First-principles data

Ir1 Nb2 V3 (P6_3/mmc, #194) | DFT-r2SCAN | mean Bader basin volume (Nb) 15.7 Å³ | mean Bader basin volume (V) 12.3 Å³ | mean Bader basin volume (Ir) 22.8 Å³